compound  symmetry  case  method  remark  result
CoGe2NiZr2  P2_1/c, monoclinic  superlattice, 2/2 stacking  r2SCAN  -  computed band gap 0.0 eV
Mg2NiPd  Fm-3m, cubic  -  r2SCAN  -  formation energy -0.4 eV/atom
AuCoNi2Se8  C2/m, monoclinic  -  optPBE-vdW  doubtful: it includes the strain energy of another functional's geometry  formation energy -0.2 eV/atom
LiGaW2O8  P2/c  -  r2SCAN  -  electron mass (along b) 3.0 m_e; electron mass (along c) 3.0 m_e
RuIn3  P42/mnm  -  N12  -  computed smallest direct gap 0.629 eV
Ni2Sc3  R-3, rhombohedral  -  r2SCAN+rVV10  -  spin polarisation of the current, negative for the minority spin 0.00 %; root-mean-square Fermi velocity 1.28 10⁵ m/s; lowest plasma frequency of any direction 1.62 eV; resistivity times mean free path 22.5 10⁻¹⁶ Ω m²; resistivity times mean free path, along the best axis 17.7 10⁻¹⁶ Ω m²; resistivity times mean free path, along the worst axis 26.2 10⁻¹⁶ Ω m²
F2NaO2V  P2_1, monoclinic  O vacancy, 2a site at (0.22, 0.04, 0.56)  HSE06  further charges may be stable  transition level above valence band (+2/+1) 2.45 eV; transition level below conduction band (+2/+1) 1.41 eV
antiperovskite Ca3SnO  Pm-3m  -4.5% uniaxial strain along [111]  rev-vdW-DF2  without LO-TO splitting  highest zone-center phonon 350 cm-1
Mg2OS  Pmmn, orthorhombic  temperature: 300 K  r2SCAN  -  lattice thermal conductivity within one 100 nm grain (a) 6.5 W/(m K); lattice thermal conductivity within one 100 nm grain (b) 9.4 W/(m K); lattice thermal conductivity within one 100 nm grain (c) 4.2 W/(m K)
YIn(BO3)2  R-3  -  r2SCAN  -  elongation of the equilibrium shape 1; flatness of the equilibrium shape 1.22; share of the equilibrium shape on its main form of face 65 %; mean surface energy of the equilibrium shape 0.99 J/m²; formation energy of a 5 nm particle -2.725 eV per atom; sphericity of the equilibrium shape 0.901
BrCl3MgRb2  Immm, orthorhombic  -  r2SCAN+rVV10  -  field gradient Vzz (Rb) -1.63 ×10²¹ V/m²; field gradient's asymmetry (Rb) 0.21; quadrupole coupling size (Rb) 5.25 MHz; highest NQR line (Rb) 2.64 MHz; field gradient Vzz (Mg) -0.59 ×10²¹ V/m²; field gradient's asymmetry (Mg) 0.77
Mg6MnNiO8  P4/mmm, tetragonal  -  r2SCAN+U  -  energy above hull 20 meV/atom; density 4.22 g/cm³
AmO5V2  Pmmn, orthorhombic  -  HSE06  -  computed band gap 0.5 eV
Cl6LiScSr  P-31c, trigonal  -  r2SCAN+rVV10  -  formation energy -2.5 eV/atom
Al3GePd3Pt  R3, rhombohedral  substitutional Cu impurity at the Pd site, 1 in every 12 substituted  HSE06  doubtful: it includes the strain energy of another functional's geometry  substitution energy 1.9 eV
FeNi2Zn  P4/mmm, tetragonal  -  r2SCAN  -  formation energy -0.2 eV/atom
Mg3O4Zn  Pm-3m, cubic  at 5 GPa  PBEsol  without LO-TO splitting  highest zone-center phonon 537 cm-1
AsGaInN  Pmm2, orthorhombic  -  MACE-MPA-0 (machine-learned potential)  doubtful: it relaxed to a cell whose proportions differ from the given one's by over 8%  volume 19 Å³/atom
Mg8PdPt2  Immm, orthorhombic  -  r2SCAN  -  electrons per atom (filled shells, Pd 4d) 9.7; band centre from the Fermi level (filled shells, Pd 4d) -3.14 eV; electrons per atom (filled shells, Pt 5d) 9.5; band centre from the Fermi level (filled shells, Pt 5d) -3.41 eV
CHf2Mg  R-3m, rhombohedral  -  PBEsol  -  lowest optical phonon at the zone centre (negative if imaginary) 123.9 cm⁻¹; resistivity from phonons at 300 K (in the basal plane) 21.07 μΩ cm; resistivity from phonons at 300 K (along c) 43.53 μΩ cm; electron-phonon coupling constant λ 0.289; electrons' mean free path at 300 K 9.388 nm
CaIrSi2Zn  I-4m2, tetragonal  -  r2SCAN  -  wavelength (dip in reflectance) 510 nm; reflectance (dip in reflectance) 38 %
FeGa2Pt8  C2/m, monoclinic  -  r2SCAN  -  electrons per atom (filled shells, Ga 4p) 2.2; band centre from the Fermi level (filled shells, Ga 4p) -4.89 eV
K3Na4Hg4  Immm  -  r2SCAN  -  daylight through a 10 nm film 61 %; width of hyperbolic range 0.00 eV; mean interband ε2 from 800 to 2500 nm 27
KTaI3Cl3  R3m  -  r2SCAN+rVV10  -  electron mass (in the ab plane) 1.4 m_e; electron mass (along c) 1.5 m_e